First-principles data

| Compound | Space group | Method | Remark | Net magnetic moment [μB/formula unit] |
|---|---|---|---|---|
| Li₄MgFe₄Co₂SiAs₅ | Cmm2 | DFT (r2SCAN) | - | 0.00 |
| Ti2FeAl2 | I41/amd | DFT (r2SCAN) | - | 0.1 |
| Li₂Fe₃WO₈ | C2 | r²SCAN+U | - | 0.00 |
| Eu3Pt7B2 | R-3m | DFT (r2SCAN) | - | 20.78 |
| Tm₄B₃C₄ | P1̄ | DFT (r2SCAN) | 4f moments left out | 0.00 |
| EuZnGeS₄ | Fddd | r²SCAN+D4 | - | 3.52 |
| Bi₈GeSi₇O₂₈ | Cm | r²SCANh | - | 0.00 |
| Ga₁₂Al₄AsP₁₅ | R3m | r²SCANh | - | 0.00 |
| Cr₃GaC₂ | P6₃/mmc | DFT (r2SCAN) | - | 2.30 |
| BaPt₅Si | P4/mmm | DFT-PBEsol | - | 0.00 |
| SrMnO₃ | R3̄c | hybrid DFT (HSE06) | not the ground state | 3.0 |
| Sr₅Al₃F₁₉ | I4/m | DFT (r2SCAN) | - | 0.00 |